trigonal Ge<sub>2</sub>Te<sub>3</sub>Br<sub>4</sub> in P-3m1 was studied in r2SCAN+D4, averaged at 300 K, where its mean hole effective mass m<sub>h</sub>* equals 0.66 m_0.

Sc2CuHg in Fm-3m was studied in DFT-r2SCAN, where its mean atomic volume equals 19.3 Å³ per atom.

Within r2SCAN+U, monoclinic TiU<sub>2</sub>O<sub>6</sub> in C2/c is found to have a density of 8.97 g/cm³ and a formation energy with respect to competing phases of 15 meV/atom.

orthorhombic BaRa<sub>2</sub>I<sub>3</sub>F<sub>3</sub> in Pmmn was studied in r2SCAN, of the electrons alone, at long wavelengths, where its n equals 1.850 and its double refraction equals 0.030.

monoclinic SrEuC<sub>2</sub>O<sub>6</sub> in Pm was studied in r2SCAN+rVV10 (remark: the magnetic order is undecided), where its maximum magnetic moment on an individual atom equals 6.75 μ_B, its saturation magnetisation μ_0M_s equals 0.63 T and its energetic preference for ferromagnetism over the lowest-lying alternative ordering equals 0.0 meV per magnetic atom.

Within DFT-PBEsol, Li2PdO2 in Immm (-1.5% uniaxial strain along [010]) is found to have an electron effective mass m* of 0.82 m_0.

0.64 µm of Ga4As3P, doped to 1e15 cm⁻³ was studied in diode avalanche simulation with ionisation coefficients from HSE06-matched PBE bands and PBE phonons, where its breakdown voltage (BV) equals 25.5 V.

Within r2SCAN+rVV10, hexagonal CuCaAs in P6<sub>3</sub>/mmc is found to have a calculated E<sub>gap</sub> of 0.10 eV.

Within full matrix elements in PBEsol, on HSE06's bands, hexagonal NbNaS<sub>2</sub> in P6<sub>3</sub>/mmc (carriers: electrons) is found to have an electron mobility calculated with full electron–phonon matrix elements of 130 cm²/(V s).

TbCuZn in Imm2 was studied in DFT-r2SCAN, where its ΔE<sub>f</sub> equals -0.35 eV/atom.

trigonal CrMn<sub>3</sub>AgSe<sub>5</sub> in P3m1 was studied in DFT-r2SCAN, where its magnetic moment per atom equals 0.00 μB/atom.

Within r2SCAN+rVV10, Ba10N5Br4Cl in R-3m is found to have a ΔE<sub>f</sub> of -1.53 eV/atom.